Computed values

According to r2SCAN+rVV10, monoclinic Be1 Cs1 Te3 Ti1 [No. 11] has a site-resolved magnetic moment (Ti) of 0.91 μB. According to r2SCAN, BeZn4SeTe4 [R3m] has a mass density of 5.447 g/cm3, an average nearest-neighbour interatomic distance of 2.529 Å, a unit-cell parameter a of 4.201 Å, a length of lattice vector c of 51.45 Å and an average distance from the Be site to its 4 nearest neighbors of 2.514 Å.